Calculated properties

crystal & symmetry & functional & constant-volume heat capacity at 50 K [J/(mol K)] & constant-volume heat capacity at 100 K [J/(mol K)] & constant-volume heat capacity at 200 K [J/(mol K)] & constant-volume heat capacity at 298 K [J/(mol K)] & constant-volume heat capacity at 600 K [J/(mol K)] & constant-volume heat capacity at 1000 K [J/(mol K)] \\
\hline
CrCu3O6 & R-3 & r2SCAN & 27 & 79 & 158 & 197 & 234 & 244 \\